{"formula": "aluminum bismuth phosphide (Al5BiP4)", "sg": "Pm", "xc": "r²SCAN+rVV10", "total magnetic moment [μB/formula unit]": 0.00}
{"formula": "titanium molybdenum tungsten oxide (TiMoWO9)", "sg": "P4mm", "xc": "r²SCAN+rVV10", "remark": "another spin order may be lower", "total magnetic moment [μB per formula unit]": 1.93}
{"formula": "lead hafnium ruthenium oxide (Pb2HfRuO6)", "sg": "I4mm", "xc": "r2SCAN meta-GGA", "remark": "another spin order may be lower", "net magnetic moment [μB/formula unit]": 2.0}
{"formula": "silver neptunium oxide (AgNpO4)", "sg": "P21/c", "xc": "r2SCAN meta-GGA", "magnetic moment per formula unit [μB]": 0.00}
{"formula": "magnesium iron germanide (MgFe4Ge2)", "sg": "P42/mnm", "xc": "DFT (PBE)", "net magnetic moment per formula unit [μB]": 0.00}
{"formula": "ReCr5", "sg": "P2/m", "xc": "r2SCAN meta-GGA", "remark": "doubtful", "net moment per formula unit [μB]": 0.45}
{"formula": "NaMn2SbSe", "sg": "I4mm", "xc": "r2SCAN meta-GGA", "total spin moment [μB per formula unit]": 0.00}
{"formula": "BaRh2P2", "sg": "I4/mmm", "xc": "r2SCAN meta-GGA", "net moment [μB per formula unit]": 0.00}
{"formula": "Sr3MnFeO7", "sg": "Cmmm", "xc": "DFT (PBEsol)", "remark": "another spin order may be lower", "total spin moment [μB per formula unit]": 6.72}
{"formula": "LiMnO4", "sg": "Cmcm", "xc": "r²SCAN+U", "net magnetic moment per formula unit [μB]": 0.00}
{"formula": "W3TeS5", "sg": "C2/m", "xc": "r2SCAN meta-GGA", "magnetic moment [μB per formula unit]": 0.00}
{"formula": "Hf4CoN2", "sg": "Cmcm", "xc": "r2SCAN meta-GGA", "remark": "the magnetic order is undecided", "magnetic moment [μB per formula unit]": 0.00}
{"formula": "intermetallic Y2PdIn3", "sg": "Pmm2", "xc": "r2SCAN meta-GGA", "total magnetic moment per formula unit [μB]": 0.2}
{"formula": "Mn15O16", "sg": "I41/amd", "xc": "r²SCAN+U", "net moment [μB per formula unit]": 3.00}
{"formula": "calcium copper antimonide (CaCuSb2)", "sg": "P4/nmm", "xc": "DFT (PBEsol)", "net moment [μB/formula unit]": 0.00}
{"formula": "silver chromium oxide (Ag2CrO2)", "sg": "P-3m1", "xc": "r2SCAN meta-GGA", "magnetic moment per formula unit [μB]": 2.78}
{"formula": "In3Te4Se", "sg": "R-3m", "xc": "r²SCAN+rVV10", "total magnetic moment [μB/formula unit]": 0.00}
{"formula": "iron arsenide (Fe2As)", "sg": "P4/nmm", "xc": "BLYP", "remark": "in its own antiferromagnetic order", "net moment per formula unit [μB]": 0.00}
{"formula": "barium iridium chromium oxide (Ba3Ir2CrO9)", "sg": "P63/mmc", "xc": "PBE+U", "total spin moment [μB per formula unit]": 0.03}
{"formula": "Zr5SiSb3", "sg": "P63/mcm", "xc": "r2SCAN meta-GGA", "magnetic moment [μB/formula unit]": 0.00}
{"formula": "lithium vanadium fluoride (LiV2F7)", "sg": "C2/c", "xc": "r2SCAN meta-GGA", "remark": "the magnetic order is undecided", "magnetic moment per formula unit [μB]": 4.0}
{"formula": "cesium cobalt sulfide (Cs3CoS3)", "sg": "Cmcm", "xc": "DFT (PBEsol)", "total magnetic moment [μB per formula unit]": 0.00}
{"formula": "intermetallic PdAu", "sg": "R-3m", "xc": "r²SCAN+rVV10", "magnetic moment [μB/formula unit]": 0.00}
{"formula": "LaYCo2Ru2", "sg": "Imm2", "xc": "DFT (PBEsol)", "total spin moment [μB per formula unit]": 0.00}